Simulation summary

With MS0, we obtain for the (110) surface of Mg5Hf3 in P4/mmm (4.4 Å film) (remark: doubtful: it includes the strain energy of another functional's geometry) a surface energy per unit area of 1.1 J/m².
Calculations on Chevrel-phase NaMo$_6$Se$_8$ with r2SCAN, from the Fermi surface yield a directionally averaged Drude plasma energy of 1.35 eV.
With r²SCAN, we obtain for Ba$_2$AuScO$_6$ in Fm$\bar{3}$m a Pugh's ratio B/G of 1.69, a longitudinal wave velocity of 6.04 km s⁻¹, a shear-wave speed c$_s$ of 3.47 km s⁻¹, a Debye velocity of 3.86 km s⁻¹, a θ$_{Debye}$ of 480 K and a κ$_{ph}$,min of 1.3 W/m-K.
Calculations on CsTaAs2O8 in C2/m with HSE yield an average volume per atom of 19 Å3/atom.
Calculations on Ba$_2$BiAlS$_5$ in Cmc2$_1$ with r2SCAN and r2SCAN+rVV10 (remark: signs depend on the cell's orientation) yield an ionic contribution to the clamped EO tensor element r$_{51}$ of -4.28 pm/V, an ionic contribution to the clamped EO tensor element r$_{23}$ of -2.00 pm/V, an ionic contribution to the clamped EO tensor element r$_{33}$ of -0.87 pm/V, an ionic contribution to the clamped EO tensor element r$_{13}$ of -0.77 pm/V and an ionic contribution to the clamped EO tensor element r$_{42}$ of -0.09 pm/V.
Calculations on Zn$_2$Ga$_3$ in P$\bar{3}$m1 with r²SCAN yield an electric field gradient (EFG) V$_{zz}$ at zinc nuclei of 2.37 ×10²¹ V/m², an EFG asymmetry parameter η at the Zn site of 0.00, a Zn NQCC (absolute value) of 7.00 MHz and a highest NQR transition frequency for Zn of 2.10 MHz.
Calculations on the (101) face of metaboric acid (HBO$_2$) in P2$_1$2$_1$2$_1$ with r2SCAN+rVV10 yield a surface energy per unit area of 0.5 J/m².
Calculations on TiNi7 in P-6m2 with r²SCAN yield a Ti 3d orbital occupancy per atom of 3.0, an occupied Ti 3d band center relative to the Fermi level of -2.86 eV, a Ni 3d orbital occupancy per atom of 8.8 and an occupied Ni 3d band center relative to the Fermi level of -2.17 eV.